At the r²SCAN level, tetragonal NdMnGe (P4/nmm) shows a density ρ of 6.94 g cm⁻³, an energy above the convex hull of competing phases of -34 meV/atom and a DOS at E_F of 0.08 per eV per atom. At the GGA-PBE level, hexagonal RhPb (P6/mmm) shows a density ρ of 11.94 g cm⁻³, an energy above the convex hull of competing phases of -10 meV/atom, a cohesion energy of 4.40 eV per atom and a DOS at E_F of 0.36 per eV per atom.